With HSE06+D3, we obtain for Sr4Cl3FAt4 (space group I-42m) a volume of the conventional unit cell (24 atoms) of 761.3 Å³. With DFT (PBEsol), we obtain for RuNiSrGe2 (space group F222) (remark: doubtful: it relaxed to a cell whose proportions differ from the given one's by over 8%) a unit-cell volume of 359.4 Å³, a number of atoms in the cell of 20 and a volume per atom of 17.97 Å³.